DFT results

formula  symmetry  method  bulk modulus [GPa]
BaInSn  P6_3/mmc, No. 194  DFT-r2SCAN  34
Ba2Au4Ge3Sb  P-4m2  DFT-r2SCAN  72
Li2FeInO4  I-4m2  r2SCAN+U  124
MgWB4  P6/mmm, No. 191  DFT-r2SCAN  222
Bi3AlMo2O12  C2/c, No. 15  DFT-r2SCAN  85
La3CuAg3  Imm2  DFT-r2SCAN  53
Ba3LaIn4  P4/mmm, No. 123  DFT-PBEsol  31
Sr4BiSbO  Cmcm, No. 63  r2SCAN+rVV10  44